First-principles data

Y5Sc4In4 intermetallic (I4/m) was studied in r2SCAN, where its E_hull equals 38 meV/atom, its cohesive energy (E_coh) equals 3.98 eV per atom, its electronic density of states at the Fermi level N(E_F) equals 0.71 per eV per atom, its unenhanced Sommerfeld coefficient γ equals 21.7 mJ/(mol K²) and its D_calc equals 5.04 g/cm3.
Within PBEsol+DMFT, FeN (iron mononitride) (I4/mmm) is found to have a coefficient of the T-linear term in the electronic heat capacity of 72.52 mJ/(mol K²).
Within PBEsol+DMFT, CrMo3 (Fm-3m) (at 5 GPa) is found to have a coefficient of the T-linear term in the electronic heat capacity of 7.928 mJ/(mol K²).
Within r2SCAN, TiRh2Au intermetallic (P4/mmm) is found to have an E_hull of 18 meV/atom, a cohesive energy (E_coh) of 5.32 eV per atom, an electronic density of states at the Fermi level N(E_F) of 0.64 per eV per atom, an unenhanced Sommerfeld coefficient γ of 6.00 mJ/(mol K²), a D_calc of 12.67 g/cm3 and a ΔH_f (incl. SOC) of -0.597 eV per atom.